First-principles data

RbGaPH [P3m1, no. 156]
functional: LDA
electron effective mass m*: 0.14 m0

CH7P7O4 [Pc]
functional: r2SCAN+D3(BJ)
electron effective mass m*: 2.52 m0